First-principles data

Within r2SCAN+U, KCo(HCO2)3 (space group C2/c, No. 15) is found to have a shortest H–C bond length of 1.10 Å, a shortest C–O bond length of 1.25 Å, a shortest Co–O bond length of 2.10 Å and a shortest K–O bond length of 2.74 Å.
Within DFT (r2SCAN), Sc2MgIr4In intermetallic (space group P4/mmm, No. 123) is found to have a shortest Mg–Ir bond length of 2.74 Å, a shortest Sc–Ir bond length of 2.74 Å and a shortest Ir–In bond length of 2.77 Å.
NaTl2GaI4 (space group P2/m) was studied in r2SCAN+rVV10, where its shortest Na–I bond length equals 3.23 Å, its shortest Ga–I bond length equals 3.26 Å and its shortest Tl–I bond length equals 3.45 Å.
K2Ca3Cl8 (potassium calcium chloride) (space group C2/m, No. 12) was studied in r2SCAN+rVV10, where its shortest Ca–Cl bond length equals 2.69 Å and its shortest K–Cl bond length equals 3.07 Å.
BiS (bismuth sulfide) (space group P-3m1, No. 164) was studied in r2SCAN+rVV10, where its shortest Bi–S bond length equals 2.73 Å and its shortest Bi–Bi distance equals 2.99 Å.
Ba2DyOsO6 (barium dysprosium osmium oxide) (space group Fm-3m, No. 225) was studied in DFT (r2SCAN), where its shortest Os–O bond length equals 1.96 Å, its shortest Dy–O bond length equals 2.22 Å and its shortest Ba–O bond length equals 2.96 Å.
Within DFT (r2SCAN), ZrCuAs2 (zirconium copper arsenide) (space group I4/mmm, No. 139) is found to have a shortest Cu–As bond length of 2.52 Å, a shortest As–As distance of 2.64 Å and a shortest Zr–As bond length of 2.80 Å.
Within DFT (r2SCAN), BaNi2As4 (space group Fddd) is found to have a shortest Ni–As bond length of 2.29 Å and a shortest Ba–As bond length of 3.41 Å.
Within DFT (r2SCAN), Ta2Ga3Al (space group C2/m) is found to have a shortest Ga–Ga distance of 2.48 Å and a shortest Ta–Al bond length of 2.74 Å.
KGaBiH (potassium gallium bismuth hydride) (space group P3m1, No. 156) was studied in r2SCAN+rVV10, where its shortest Ga–H bond length equals 1.63 Å, its shortest K–H bond length equals 2.65 Å and its shortest Ga–Bi bond length equals 2.75 Å.
TmAgGe (thulium silver germanide) (space group P-62m, No. 189) was studied in DFT (r2SCAN), where its shortest Ag–Ge bond length equals 2.68 Å and its shortest Tm–Ge bond length equals 2.93 Å.
SrIrCuSi2 (space group I-4m2) was studied in DFT (r2SCAN), where its shortest Cu–Si bond length equals 2.40 Å, its shortest Ir–Si bond length equals 2.40 Å and its shortest Sr–Si bond length equals 3.22 Å.
Within r2SCAN+U, stibivanite (VSb2O5) (space group C2/c) is found to have a shortest V–O bond length of 1.60 Å and a shortest Sb–O bond length of 1.99 Å.
Within DFT (r2SCAN), Sr3Cu2Al9 intermetallic (space group Immm, No. 71) is found to have a shortest Cu–Al bond length of 2.52 Å, a shortest Al–Al distance of 2.70 Å and a shortest Sr–Al bond length of 3.24 Å.
Within DFT (r2SCAN), Sr3Au2P4 (space group C2/m) is found to have a shortest P–P distance of 2.32 Å, a shortest Au–P bond length of 2.45 Å and a shortest Sr–P bond length of 3.03 Å.
Within DFT (r2SCAN), Na3Sc2PuS6 (space group C2/m) is found to have a shortest Sc–S bond length of 2.62 Å, a shortest Pu–S bond length of 2.76 Å and a shortest Na–S bond length of 2.80 Å.
YbGeI4 (space group C2/m, No. 12) was studied in r2SCAN+rVV10, where its shortest Ge–I bond length equals 3.02 Å and its shortest Yb–I bond length equals 3.08 Å.
Within DFT (r2SCAN), hexagonal close-packed Zn is found to have a shortest Zn–Zn distance of 2.62 Å.
InPuO4 (indium plutonium oxide) (space group Cmmm, No. 65) was studied in DFT (r2SCAN), where its shortest Pu–O bond length equals 2.07 Å and its shortest In–O bond length equals 2.14 Å.
YHfRhIr (space group F-43m) was studied in DFT (r2SCAN), where its shortest Hf–Rh bond length equals 2.89 Å, its shortest Y–Ir bond length equals 2.89 Å and its shortest Y–Rh bond length equals 2.89 Å.
Within DFT (r2SCAN), SrMnNiGe2 (strontium manganese nickel germanide) (space group I-4m2, No. 119) is found to have a shortest Mn–Ge bond length of 2.45 Å, a shortest Ni–Ge bond length of 2.45 Å and a shortest Sr–Ge bond length of 3.28 Å.
Mg2NbRh3 intermetallic (space group P-3m1, No. 164) was studied in DFT (r2SCAN), where its shortest Mg–Rh bond length equals 2.67 Å and its shortest Nb–Rh bond length equals 2.67 Å.
Pd3Zn3Al2 intermetallic (space group P-62m, No. 189) was studied in DFT (r2SCAN), where its shortest Pd–Al bond length equals 2.57 Å and its shortest Pd–Zn bond length equals 2.69 Å.
AgCu3Pd4O12 (silver copper palladium oxide) (space group Im-3, No. 204) was studied in r2SCAN+U, where its shortest Cu–O bond length equals 1.88 Å, its shortest Pd–O bond length equals 2.01 Å and its shortest Ag–O bond length equals 2.70 Å.